{"formula": "tetragonal Fe3MnSbAs", "sg": "P4mm", "xc": "r2SCAN", "magnetic moment per formula unit [μB]": 0.00}
{"formula": "rhombohedral PtGeI6", "sg": "R-3", "xc": "rev-vdW-DF2", "magnetic moment [μB per formula unit]": 0.00}
{"formula": "cubic RuMg15S16", "sg": "Im-3m", "xc": "r²SCAN+rVV10", "net magnetic moment [μB per formula unit]": 0.00}
{"formula": "orthorhombic Si3O4", "sg": "C222", "xc": "r2SCAN", "magnetic moment [μB per formula unit]": 0.00}
{"formula": "triclinic NbNaO3", "sg": "P-1", "xc": "r2SCAN", "magnetic moment per formula unit [μB]": 0.00}
{"formula": "SrZrO3", "sg": "Pnma", "xc": "r²SCAN+rVV10", "magnetic moment [μB/formula unit]": 0.00}
{"formula": "hexagonal Cu2CeLaSi2", "sg": "P-6m2", "xc": "PBEsol", "remark": "another spin order may be lower", "magnetic moment [μB per formula unit]": 0.67}
{"formula": "trigonal Pt2Mg2SmSb3", "sg": "P3m1", "xc": "r2SCAN", "remark": "4f moments left out", "total spin moment [μB per formula unit]": 0.00}
{"formula": "K2CaI4", "sg": "Pbam", "xc": "r2SCAN", "net magnetic moment [μB/formula unit]": 0.00}
{"formula": "rhombohedral AlCo3O6", "sg": "R3", "xc": "r2SCAN", "total spin moment [μB per formula unit]": 0.00}
{"formula": "cubic FeLaBa2O6", "sg": "Fm-3m", "xc": "AM05", "remark": "not the ground state", "total magnetic moment [μB per formula unit]": 3.0}
{"formula": "cubic ZrOS", "xc": "r2SCAN", "net magnetic moment per f.u. [μB]": 0.00}
{"formula": "Fe6Co2PdNi", "sg": "P4mm", "xc": "rVV10", "remark": "another spin order may be lower", "magnetic moment [μB per formula unit]": 20.17}
{"formula": "tetragonal Fe2HfB2", "sg": "I4/mmm", "xc": "PBEsol+SOC", "magnetic moment per formula unit [μB]": 0.00}
{"formula": "orthorhombic ZnSr2O2I2", "sg": "Cmce", "xc": "r²SCAN+rVV10", "total magnetic moment [μB per formula unit]": 0.00}
{"formula": "YCo", "sg": "Pnma", "xc": "r2SCAN", "magnetic moment [μB/formula unit]": 0.00}